Calculated properties

When Fe2MgO6Pb (R3, No. 146) is calculated with r²SCAN+U, the mean Bader charge (Pb) is 2.11 e, the mean Bader charge (Mg) is 1.76 e, the mean Bader charge (Fe) is 1.91 e and the mean Bader charge (O) is -1.28 e.
When Ca2IrO6Y (P21/c, No. 14) is calculated with r2SCAN, the mean Bader charge (Ca) is 1.60 e, the mean Bader charge (Y) is 2.19 e, the mean Bader charge (Ir) is 2.06 e and the mean Bader charge (O) is -1.24 e.